Computed values

Li2CaCeF8 in I-4, No. 82 was studied in r2SCAN + SOC, where its valence-band spin-splitting energy equals 41 meV and its conduction-electron spin splitting equals 8 meV.
Na3Ce2ThS6 in C2/m, No. 12 was studied in r²SCAN, where its S 3p PDOS per atom integrated over occupied states equals 4.8 and its E_F-referenced center of mass of the occupied S 3p partial DOS equals -4.28 eV.
CdPo in F-43m, No. 216 was studied in HSE06, where its calculated lowest direct bandgap equals 0.18 eV.
Within r²SCAN, the (110) surface of Ca5AuZn2 in I4/mcm (ending in Zn over Ca4Zn2) is found to have a work function of 3.33 eV.
Nb4Pt in Fmmm (on the lattice of Nb4Ni) was studied in HSE06, where its calculated bandgap equals 0.00 eV.
Within r2SCAN+rVV10, Na3LiNp2Se6 in C2/m, No. 12 is found to have a Np 6d PDOS per atom integrated over occupied states of 2.3, a Np 5f PDOS per atom integrated over occupied states of 3.9, a mean energy of the filled neptunium 5f states measured from the valence band edge of -0.70 eV, a Se 4p PDOS per atom integrated over occupied states of 4.7 and a mean energy of the filled selenium 4p states measured from the valence band edge of -1.65 eV.
Within r²SCAN, CaRhAsF in P4/nmm, No. 129 is found to have a mean atoms-in-molecules (AIM) charge on Ca of 1.59 e, a mean atoms-in-molecules (AIM) charge on Rh of -0.32 e, a mean atoms-in-molecules (AIM) charge on As of -0.40 e and a mean atoms-in-molecules (AIM) charge on F of -0.87 e.
Within r2SCAN+U, CuMn2O4 in Imma, No. 74 is found to have a bulk modulus K of 164 GPa. Experimentally, CuMn2O4 (Fd-3m) has a bulk modulus of 198 GPa.
CuBSe2(103) [I-42d] on top of copper aluminum disulfide (103) [I-42d] was studied in r2SCAN+rVV10 with HSE06 band edges, where its VBM of CuBSe2 relative to CuAlS2 equals 0.900 eV and its CBM of CuBSe2 relative to CuAlS2 equals 0.109 eV.
Within r²SCAN, Li2TlAsS4 in I-42m is found to have a ΔE_hull of 5 meV per atom, a cohesive energy of 3.25 eV per atom, a mass per unit volume of 3.86 g/cm3 and a SOC-corrected formation energy of -0.741 eV per atom.
ZrFe4Ag in F-43m, No. 216 was studied in r²SCAN, where its L* (CIELAB colour) equals 81, its a* coordinate in CIELAB color space equals -1, its b* value equals 6 and its C* equals 6.
Within r²SCAN, Pd5Cu2Ga in P4/mmm, No. 123 is found to have an atomic volume of 13.9 Å^3/atom.
Co2Ni5Pt4 in C2/m, No. 12 was studied in r²SCAN, where its magnitude of the spin contribution to the cobalt magnetic moment in the presence of SOC equals 2.16 μB, its magnitude of the spin contribution to the nickel magnetic moment in the presence of SOC equals 0.88 μB, its magnitude of the spin contribution to the platinum magnetic moment in the presence of SOC equals 0.34 μB and its total spin mag. moment incl. SO coupling equals 9.40 μB per formula unit.
arsenopyrite-type RuSbTe in P21/c, No. 14 was studied in r2SCAN + SOC (remark: The undoped crystal's own electrons and holes change the coefficient by 10 μV/K or more up to 10¹⁸ per cm³ at 600 K and up to 10¹⁹ at 900 K, and the second set's often at heavier doping and lower temperature too. Those values hang on the gap, and on giving electrons and holes the same relaxation time. r2SCAN usually makes a gap too narrow. HSE06 gives these bands a gap of 1.05 eV), where its intrinsic Seebeck coefficient at 600 K equals 184 μV K⁻¹ and its intrinsic Seebeck coefficient at 900 K equals 92 μV K⁻¹.
Within r2SCAN with HSE06's shift, amorphous Nb0.47Ti0.38Si0.15O2.23 (remark: a learned potential made the glass) is found to have a calculated E_g (Tauc) of 4.206 eV and a refractive index n at λ = 633 nm of 2.133.
BeSnP2 in I-42d, No. 122 was studied in r²SCAN, where its isotropic shear modulus μ (Hill approximation) equals 55.21 GPa, its Young's modulus (Voigt–Reuss–Hill average) equals 134.4 GPa, its C11 equals 132.9 GPa, its C12 equals 53.52 GPa and its C13 equals 51.57 GPa.
Within r²SCAN, the 189Os Mössbauer spectrum of CaBeOsO5 in C2/c, No. 15 is found to have an Os isomer shift relative to a ¹⁸⁹Ir source of -0.96 mm/s.
GdRu2Si2 in I4/mmm, No. 139 was studied in r²SCAN, where its mean atoms-in-molecules (AIM) charge on Gd equals 1.67 e, its mean atoms-in-molecules (AIM) charge on Ru equals -1.09 e and its mean atoms-in-molecules (AIM) charge on Si equals 0.25 e.
The (100) surface of RuSeS in P213 (ending in SeS over Ru) was studied in r²SCAN, where its occupied surface-state energy referenced to the valence band top equals 0.21 eV and its half the trace of the surface stress tensor (tensile positive) equals 0.2 N/m.
Within r2SCAN+rVV10 shifted to the HSE06 gap, In3AsSe3 in Cm is found to have a calculated optical absorption onset relative to E_g of 0.24 eV, an absorption threshold for vertical transitions at α = 10 μm⁻¹ of 2.66 eV, an α at 589 nm (direct transitions only) of 5.5 per μm and a photovoltaic efficiency limit of a 0.5 μm film from direct optical transitions of 23.2 %.
Within r²SCAN, the 119Sn Mössbauer spectrum of HgIn4SnS8 in R3m, No. 160 is found to have a Sn isomer shift δ (vs. CaSnO3 or SnO2) of 3.79 mm/s, a Sn quadrupole splitting of 0.25 mm/s, a Sn-site V_zz of -3.05 ×10²¹ V/m² and an electric field gradient asymmetry η at the tin nucleus of 0.00.
In6N3P2As in Pmm2, No. 25 was studied in r²SCAN, where its formation energy equals 0.15 eV per atom.
K2NiF4-type Ba2RuO4 in I4/mmm, No. 139 was studied in r²SCAN, where its logarithmic volume derivative of the magnetic moment equals 0.95 and its bulk modulus (K) equals 116 GPa.
Nb2RhIr3 in Cmmm was studied in r²SCAN, where its C_abs/V of a small sphere in water (400–700 nm) equals 6.6 μm²/μm³ and its C_abs/V of a small sphere in water (700–1350 nm) equals 2.7 μm²/μm³.
DyRhGe in Pnma, No. 62 was studied in r²SCAN, where its mean atoms-in-molecules (AIM) charge on Dy equals 1.57 e, its mean atoms-in-molecules (AIM) charge on Rh equals -1.04 e and its mean atoms-in-molecules (AIM) charge on Ge equals -0.53 e.
Within r2SCAN + SOC, MoCrRhIr in Pmmm is found to have a Rh orbital moment for magnetization along the c axis of 0.018 μB.
Within r2SCAN shifted to the HSE06 gap, BaZnOS in Pca21, No. 29 is found to have a real part of the refractive index for E ∥ a at 589 nm of 2.14, a refractive index along the b axis at 589 nm of 2.20 and a refractive index along the c axis at 589 nm of 2.18.
A vacant O site next to substitutional F on the O site (Va_O–F_O) in alpha-quartz SiO2 was studied in HSE06 (remark: F_O–v_O(+3) may not be converged), where its pairing energy (F_O^+1 + Va_O^+2 → (F_O–Va_O)^+3, isolated defects minus complex) equals -0.80 eV.
Within r²SCAN, Mg4Ga5Al2 in P2/m, No. 10 is found to have a stiffness matrix element C44 of 22.0 GPa, a stiffness matrix element C55 of 18.3 GPa, a stiffness matrix element C66 of 19.5 GPa, a stiffness matrix element C15 of 0.6 GPa, a stiffness matrix element C25 of 0.4 GPa and a stiffness matrix element C35 of -0.2 GPa.
Within r²SCAN, Ti3PtBe8 in R3m, No. 160 is found to have an atomic volume of 10.6 Å^3/atom.
Within HSE06, Ta on W's site in 2H-WS2 in P63/mmc (remark: shallow levels aren't counted) is found to have an only stable charge state of -1 e.
A neutral interstitial O atom (O_i) in TlCoCl3 in P63/mmc, No. 194 (30-atom cell) was studied in r2SCAN+rVV10, where its net magnetic moment of the simulation cell (spin only) equals 18 μB and its largest single-site spin moment (m_max) equals 2.626 μB.